Simulation summary

CdCa3Cl8 (R-3m)
functional: r²SCAN+rVV10
electron effective mass in the ab plane: 0.46 m_0
c-axis electron effective mass: 0.75 m_0

V3MgO8 (P2_1/c)
functional: r²SCAN+U
electron mass 2° off the c-axis: 3.1 m_0
me* at 2° from the (100) plane normal: 6.4 m_0
effective mass of electrons along the crystallographic b axis: 14 m_0

AgPdPtF6 (P42nm)
functional: r2SCAN meta-GGA
electron effective mass in the ab plane: 1.3 m_0
c-axis electron effective mass: 3.5 m_0

alpha-lead fluoride
functional: r2SCAN meta-GGA
c-axis electron effective mass: 0.88 m_0
effective mass of electrons along the crystallographic b axis: 0.89 m_0
a-axis electron effective mass: 0.89 m_0